Simulation summary

henmilite (Ca2Cu[B(OH)4]2(OH)4) in P-1 by r2SCAN+rVV10 -> incompressibility 48 GPa